First-principles data

KLiB2O4 [P21]
functional: HSE06
total magnetic moment: 0.00 μB per formula unit